DFT results

GaVO3 [P63/mmc] by r2SCAN+U → conventional cell volume (10 atoms) 103.8 Å³
Zr2PdAl3 [R-3m, rhombohedral] by MACE-MPA-0 (machine-learned potential) → conventional cell volume (hexagonal axes) 313.1 Å³, number of atoms in the cell 18, volume per atom 17.40 Å³
MgCdZnS3 [P3m1, trigonal] by PET-OMat-S+D3(BJ) (machine-learned potential) → conventional cell volume 266.8 Å³, number of formula units Z 2, volume per atom 22.23 Å³
Zn4Si10O23F2 [C2, monoclinic] by HSEsol → conventional cell volume (78 atoms) 1094 Å³
CsMgSbCl6 [P312, trigonal] by PBEsol → conventional cell volume 299.6 Å³, number of formula units Z 1
HfZrC2 [P4/mmm] by r2SCAN → conventional cell volume (4 atoms) 51.12 Å³
Cu3O4 [P21/c, monoclinic] by HSE06 → conventional cell volume (14 atoms) 144.5 Å³
NiAu4Ag [P4/mmm, tetragonal] by PBEsol → conventional cell volume 94.77 Å³, number of formula units Z 1